With RPA@PBEsol, we obtain for Fe3Ge (space group Fm-3m) (no spin) (remark: doubtful: it includes the strain energy of another functional's geometry) an energy relative to the ferromagnetically initialized state of 352.3 meV per Fe atom.